GeSi [P-6m2, hexagonal] by r2SCAN → electron Frohlich coupling 0.000, electron polaron binding 0.009 meV, electron polaron mass 0.36 m_e, hole Frohlich coupling 0.000, hole polaron binding 0.008 meV, hole polaron mass 0.34 m_e
cubic CaSiO3 perovskite by r2SCAN → electron Frohlich coupling 1.77, electron polaron binding 170 meV, electron polaron mass 0.55 m_e, hole Frohlich coupling 3.21, hole polaron binding 316 meV, hole polaron mass 3.1 m_e
barium magnesium arsenide (Ba2MgAs2) [Cmc2_1, orthorhombic] by r2SCAN+rVV10 and r2SCAN → electron Frohlich coupling 1.03, electron polaron binding 24 meV, electron polaron mass 0.53 m_e, hole Frohlich coupling 1.14, hole polaron binding 26 meV, hole polaron mass 0.64 m_e
yttrium scandium tungsten nitride (YScW2N6) [C2/c, monoclinic] by r2SCAN → electron Frohlich coupling 1.39, electron polaron binding 101 meV, electron polaron mass 1.6 m_e, hole Frohlich coupling 1.24, hole polaron binding 90 meV, hole polaron mass 1.2 m_e
zinc titanium nitride (ZnTiN2) [P3m1, trigonal] by r2SCAN → electron Frohlich coupling 1.96, electron polaron binding 121 meV, electron polaron mass 2.9 m_e, hole Frohlich coupling 1.03, hole polaron binding 61 meV, hole polaron mass 0.62 m_e
CsGeB3O7 [Pna2_1, orthorhombic] by r2SCAN → electron Frohlich coupling 3.35, electron polaron binding 159 meV, electron polaron mass 1.2 m_e, hole Frohlich coupling 10.3, mean longitudinal polar phonon 45 meV
NaGe3P3 [Pmc2_1, orthorhombic] by r2SCAN → electron Frohlich coupling 0.396, electron polaron binding 11 meV, electron polaron mass 0.42 m_e, mean longitudinal polar phonon 27 meV
barium erbium selenide (BaEr2Se4) [Pnma, orthorhombic] by r2SCAN+rVV10 and r2SCAN → electron Frohlich coupling 1.49, electron polaron binding 37 meV, electron polaron mass 0.60 m_e, hole Frohlich coupling 2.00, hole polaron binding 51 meV, hole polaron mass 1.2 m_e
Ag2VO2(PO4) [C2/m, monoclinic] by r2SCAN → electron Frohlich coupling 9.89, hole Frohlich coupling 7.52, mean longitudinal polar phonon 36 meV
tin sulfide (SnS2) [R-3m, rhombohedral] by r2SCAN+rVV10 and r2SCAN → electron Frohlich coupling 0.889, electron polaron binding 33 meV, electron polaron mass 0.48 m_e, hole Frohlich coupling 1.48, hole polaron binding 56 meV, hole polaron mass 1.3 m_e
K2NdP5O15 [Cc, monoclinic] by r2SCAN → electron Frohlich coupling 3.73, electron polaron binding 180 meV, electron polaron mass 1.3 m_e, mean longitudinal polar phonon 46 meV
CsYHgSe3 [Cmcm] by r2SCAN+rVV10 and r2SCAN → electron Frohlich coupling 1.36, electron polaron binding 28 meV, electron polaron mass 0.34 m_e, hole Frohlich coupling 2.22, hole polaron binding 45 meV, hole polaron mass 1.0 m_e
ZnInGaTe2Se2 [P1, triclinic] by r2SCAN+rVV10 and r2SCAN → electron Frohlich coupling 0.349, electron polaron binding 8.4 meV, electron polaron mass 0.16 m_e, mean longitudinal polar phonon 24 meV
Mg(XeF2)2(AsF6)2 [Pbam, orthorhombic] by r2SCAN+rVV10 and r2SCAN → electron Frohlich coupling 11.5, hole Frohlich coupling 15.9, mean longitudinal polar phonon 40 meV
lead zirconium titanium oxide (Pb3ZrTi2O9) [Pmm2, orthorhombic] by r2SCAN → electron Frohlich coupling 3.37, electron polaron binding 202 meV, electron polaron mass 4.1 m_e, mean longitudinal polar phonon 58 meV